{"formula": "Mg3Ti2", "sg": "R-3m", "xc": "PBEsol+DMFT", "γ [mJ/(mol K²)]": 9.235}
{"formula": "Au2HfGa", "sg": "I4/mmm", "xc": "DFT-r2SCAN", "energy above the convex hull [meV/atom]": 97, "crystal binding energy relative to isolated atoms [eV per atom]": 4.41, "N(EF) [per eV per atom]": 0.41, "γ_bare [mJ/(mol K²)]": 3.88, "mass density [g/cm³]": 14.92, "formation energy E_f calculated with spin–orbit coupling (SOC) [eV per atom]": -0.416}
{"formula": "EuGaN", "sg": "P4/nmm", "xc": "DFT-r2SCAN", "energy above the convex hull [meV/atom]": 0.0, "crystal binding energy relative to isolated atoms [eV per atom]": 4.20, "N(EF) [per eV per atom]": 0.65, "γ_bare [mJ/(mol K²)]": 4.62, "mass density [g/cm³]": 7.72}
{"formula": "BaMg2Ni", "sg": "Cmcm", "xc": "DFT-r2SCAN", "energy above the convex hull [meV/atom]": 83, "crystal binding energy relative to isolated atoms [eV per atom]": 2.56, "N(EF) [per eV per atom]": 0.65, "γ_bare [mJ/(mol K²)]": 6.16, "mass density [g/cm³]": 3.89}
{"formula": "SrRh5P2", "sg": "Immm", "xc": "PBEsol+DMFT", "γ [mJ/(mol K²)]": 9.320}
{"formula": "RaCr5Se8", "sg": "C2/m", "xc": "DFT-r2SCAN", "energy above the convex hull [meV/atom]": 3, "crystal binding energy relative to isolated atoms [eV per atom]": 3.82, "N(EF) [per eV per atom]": 0.33, "γ_bare [mJ/(mol K²)]": 10.8, "mass density [g/cm³]": 6.03, "formation energy E_f calculated with spin–orbit coupling (SOC) [eV per atom]": -1.027}
{"formula": "TiCo3", "sg": "I4/mmm", "case": "(100) surface, 5.3 Å thick film", "xc": "PBEsol+DMFT", "γ [mJ/(mol K²)]": 50.88}
{"formula": "Ca2AuZn3", "sg": "Cm", "xc": "DFT-r2SCAN", "energy above the convex hull [meV/atom]": 10, "crystal binding energy relative to isolated atoms [eV per atom]": 2.48, "N(EF) [per eV per atom]": 0.55, "γ_bare [mJ/(mol K²)]": 7.86, "mass density [g/cm³]": 6.27, "formation energy E_f calculated with spin–orbit coupling (SOC) [eV per atom]": -0.488}
{"formula": "YPt3As", "sg": "I4mm", "xc": "DFT-r2SCAN", "energy above the convex hull [meV/atom]": 68, "crystal binding energy relative to isolated atoms [eV per atom]": 5.72, "N(EF) [per eV per atom]": 0.39, "γ_bare [mJ/(mol K²)]": 4.65, "mass density [g/cm³]": 13.62, "formation energy E_f calculated with spin–orbit coupling (SOC) [eV per atom]": -0.889}
{"formula": "ScZrAg", "sg": "C2/m", "xc": "DFT-r2SCAN", "energy above the convex hull [meV/atom]": 52, "crystal binding energy relative to isolated atoms [eV per atom]": 4.32, "N(EF) [per eV per atom]": 0.62, "γ_bare [mJ/(mol K²)]": 4.35, "mass density [g/cm³]": 6.38}
{"formula": "C15 HfZn2", "sg": "Fd-3m", "xc": "DFT-r2SCAN", "Cv (T = 50 K) [J/(mol K)]": 25.8, "Cv (T = 100 K) [J/(mol K)]": 53.7, "Cv (T = 200 K) [J/(mol K)]": 68.4, "Cv (T = 298 K) [J/(mol K)]": 71.7, "Cv (T = 600 K) [J/(mol K)]": 74.1, "Cv (T = 1000 K) [J/(mol K)]": 74.4}
{"formula": "CeNpSbN2", "sg": "I4mm", "xc": "DFT-r2SCAN", "energy above the convex hull [meV/atom]": 2, "crystal binding energy relative to isolated atoms [eV per atom]": 5.54, "N(EF) [per eV per atom]": 0.62, "γ_bare [mJ/(mol K²)]": 7.30, "mass density [g/cm³]": 8.74, "formation energy E_f calculated with spin–orbit coupling (SOC) [eV per atom]": -1.468}
{"formula": "Ce5B2N6", "sg": "C2/m", "xc": "DFT-r2SCAN", "energy above the convex hull [meV/atom]": 0.0, "crystal binding energy relative to isolated atoms [eV per atom]": 6.29, "N(EF) [per eV per atom]": 0.71, "γ_bare [mJ/(mol K²)]": 21.8, "mass density [g/cm³]": 7.27}
{"formula": "Li3Ga2", "sg": "R-3m", "xc": "DFT-r2SCAN", "energy above the convex hull [meV/atom]": 0.0, "crystal binding energy relative to isolated atoms [eV per atom]": 2.44, "N(EF) [per eV per atom]": 0.18, "γ_bare [mJ/(mol K²)]": 2.10, "mass density [g/cm³]": 3.58}
{"formula": "marcasite FeTe2", "xc": "DFT-PBEsol", "lowest q = 0 optical phonon frequency ν_opt (minus sign if imaginary) [1/cm]": 114.3, "mean linear thermal expansivity at 300 K [×10⁻⁶ K⁻¹]": 9.124, "heat-capacity-weighted average of the mode Grüneisen parameters at 300 K": 1.591, "isobaric heat capacity Cp at T = 300 K [J/(mol K)]": 71.16, "third-law entropy at 298.15 K [J/(mol K)]": 93.75, "measured": "heat capacity = 17.621 cal/(mol K) (ε, 298 K), standard entropy = 23.95 cal/(mol K) (298 K)"}
{"formula": "amorphous Ni70Pd30 alloy", "xc": "DFT-r2SCAN", "remark": "a learned potential made the glass; some cells are partly ordered", "N(EF) [per eV per atom]": 2.6, "unrenormalised electronic heat capacity coefficient [×10⁻⁴ k_B/K per atom]": 7.3}
{"formula": "WMnCo2", "sg": "Fm-3m", "xc": "DFT-r2SCAN", "energy above the convex hull [meV/atom]": 42, "crystal binding energy relative to isolated atoms [eV per atom]": 5.23, "N(EF) [per eV per atom]": 0.27, "γ_bare [mJ/(mol K²)]": 2.52, "mass density [g/cm³]": 11.69, "formation energy E_f calculated with spin–orbit coupling (SOC) [eV per atom]": -0.062}
{"formula": "Pd5AuSi", "sg": "P4/mmm", "xc": "DFT-r2SCAN", "energy above the convex hull [meV/atom]": 0.0, "crystal binding energy relative to isolated atoms [eV per atom]": 4.47, "N(EF) [per eV per atom]": 0.34, "γ_bare [mJ/(mol K²)]": 5.60, "mass density [g/cm³]": 11.65, "formation energy E_f calculated with spin–orbit coupling (SOC) [eV per atom]": -0.385}
{"formula": "CrRh2Se4", "sg": "C2/m", "xc": "DFT-r2SCAN", "energy above the convex hull [meV/atom]": 42, "N(EF) [per eV per atom]": 0.24, "γ_bare [mJ/(mol K²)]": 3.92, "mass density [g/cm³]": 7.06}
{"formula": "Ba6MgIn5", "sg": "Cmmm", "xc": "DFT-r2SCAN", "energy above the convex hull [meV/atom]": 61, "crystal binding energy relative to isolated atoms [eV per atom]": 2.61, "N(EF) [per eV per atom]": 0.54, "γ_bare [mJ/(mol K²)]": 15.1, "mass density [g/cm³]": 4.99}
{"formula": "Ti8Nb6Al", "sg": "R-3", "xc": "DFT-r2SCAN", "energy above the convex hull [meV/atom]": 78, "crystal binding energy relative to isolated atoms [eV per atom]": 5.31, "N(EF) [per eV per atom]": 0.93, "γ_bare [mJ/(mol K²)]": 32.7, "mass density [g/cm³]": 6.14}
{"formula": "SrBi2O6", "sg": "P63/mcm", "xc": "DFT-r2SCAN", "Cv (T = 50 K) [J/(mol K)]": 41.4, "Cv (T = 100 K) [J/(mol K)]": 86.4, "Cv (T = 200 K) [J/(mol K)]": 146.7, "Cv (T = 298 K) [J/(mol K)]": 179.1, "Cv (T = 600 K) [J/(mol K)]": 211.5, "Cv (T = 1000 K) [J/(mol K)]": 219.6}
{"formula": "TiPt3Zn2", "sg": "P-3m1", "xc": "DFT-r2SCAN", "energy above the convex hull [meV/atom]": 84, "crystal binding energy relative to isolated atoms [eV per atom]": 4.84, "N(EF) [per eV per atom]": 0.53, "γ_bare [mJ/(mol K²)]": 7.50, "mass density [g/cm³]": 14.38, "formation energy E_f calculated with spin–orbit coupling (SOC) [eV per atom]": -0.703}
{"formula": "AgGa3Al12", "sg": "P4/mmm", "xc": "DFT-r2SCAN", "energy above the convex hull [meV/atom]": 129, "crystal binding energy relative to isolated atoms [eV per atom]": 3.28, "N(EF) [per eV per atom]": 0.36, "γ_bare [mJ/(mol K²)]": 13.6, "mass density [g/cm³]": 3.98}